Computed values

formula & symmetry & system & method & result \\
\hline
tetragonal CaPdIn$_5$ & P4/mmm & - & PBEsol & lowest zone-center optical phonon frequency (negative if imaginary) 63.64 cm-1; e-ph resistivity at 300 K (I ∥ ab) 11.77 uOhm cm; phonon resistivity ρ$_{ph}$ parallel to c at T = 300 K 16.69 uOhm cm; electron-phonon coupling parameter 0.370; electron MFP at 300 K 11.57 nm \\
Ag$_2$BeS$_4$Ti & I-42m, no. 121 & -3% uniaxial strain along [100] & HSE06 & lowest zone-center optical phonon frequency (negative if imaginary) 51.16 cm-1 \\
K2HgSiSe4 & I-42m & +2.4% uniaxial strain along [001] & PBEsol & lowest zone-center optical phonon frequency (negative if imaginary) 38.27 cm-1; average electronic part of the relative permittivity 5.993; n$_{avg}$ (long-wavelength limit, mean over directions) 2.448; extraordinary minus ordinary refractive index 0.515 \\
hexagonal CaRh$_3$SiGe & P$\bar{6}$m2 & - & HSE06 & lowest zone-center optical phonon frequency (negative if imaginary) 81.97 cm-1 \\
In4AlPAs4 & Imm2 & at 1.5 GPa & r2SCAN & lowest zone-center optical phonon frequency (negative if imaginary) 46.17 cm-1 \\
As2Se3 & P-3m1 & +0.8% biaxial strain in the (0001) plane & rev-vdW-DF2 & lowest zone-center optical phonon frequency (negative if imaginary) 63.98 cm-1 \\
orthorhombic Ba$_4$SiGeO$_8$ & Pmn2$_1$ & P = 8 GPa & PBEsol & lowest zone-center optical phonon frequency (negative if imaginary) 62.14 cm-1 \\
La2RhZnC & P4/mmm & - & PBEsol & lowest zone-center optical phonon frequency (negative if imaginary) 14.02 cm-1 \\
BeIn2SiN4 & I-42m & - & PBEsol & lowest zone-center optical phonon frequency (negative if imaginary) 153.2 cm-1; average electronic part of the relative permittivity 6.327; mean phonon thermal conductivity κ$_{ph}$ at a temperature of 300 K 26.87 W m-1 K-1; lattice thermal conductivity κ$_⊥$ (normal to c) at 300 K 25.52 W m-1 K-1; c-axis κ$_{lat}$ at 300 K 29.59 W m-1 K-1; average lattice thermal conductivity of the isotopically pure crystal at 300 K 27.00 W m-1 K-1 \\
hexagonal W$_2$TiMoTe$_8$ & P$\bar{6}$m2 & -0.75% [11$\bar{2}$0] uniaxial strain & rVV10 & lowest zone-center optical phonon frequency (negative if imaginary) 13.46 cm-1 \\
orthorhombic As$_2$O$_3$ & Pnma & - & rVV10 & lowest zone-center optical phonon frequency (negative if imaginary) -127.6 cm-1 \\
monoclinic GaTeCl & P2$_1$/m & - & LDA & lowest zone-center optical phonon frequency (negative if imaginary) 54.25 cm-1 \\